{"compound": "FeRu2Si", "space_group": "Fm-3m", "method": "DFT-r2SCAN", "ΔE_f [eV atom⁻¹]": -0.5}
{"compound": "AlInPSb", "space_group": "P2221", "method": "mBEEF", "ΔE_f [eV atom⁻¹]": -0.3}
{"compound": "β-FeB", "space_group": "Pnma", "method": "DFT (LDA)", "ΔE_f [eV atom⁻¹]": -0.4, "measured": "formation enthalpy -71.2 kJ/mol (orthorhombic)"}
{"compound": "LiSCN", "space_group": "Pnma", "method": "r2SCAN+rVV10", "ΔE_f [eV atom⁻¹]": -0.5}
{"compound": "HfSnLaAs3", "space_group": "P21/m", "method": "DFT-r2SCAN", "ΔE_f [eV atom⁻¹]": -0.9}
{"compound": "SrMnO3", "space_group": "R-3c", "system": "spins ferromagnetic", "method": "DFT-HSE06", "ΔE_f [eV atom⁻¹]": -2.2}
{"compound": "aragonite-type PbCO3", "method": "DFT (LDA)", "ΔE_f [eV atom⁻¹]": -1.6, "measured": "formation enthalpy -699.6 kJ/mol (orthorhombic, 298 K)"}
{"compound": "Sn2ZnMnO6", "space_group": "R3", "method": "DFT (LDA)", "remark": "doubtful: it includes the strain energy of another functional's geometry", "ΔE_f [eV atom⁻¹]": -1.8}